[DFT-HSE06] Hf₂Zr₂TiCrN₆ in C2 (remark: not the ground state; doubtful: a missing or small moment may come from starting with too little spin, or none): excess enthalpy over a mechanical mixture of Imm2 HfZrTiN₃ and Imm2 HfZrCrN₃ = 0.423 meV/atom